First-principles data

Calculations on BST50 [Fm-3m, #225] with r2SCANh yield a unit cell volume (40 atoms) of 489.6 Å³ and a volume per atom of 12.24 Å³.
Calculations on LiSbS2 [Pnma] with rev-vdW-DF2 yield a unit cell volume of 353.6 Å³ and a number of formula units Z of 4.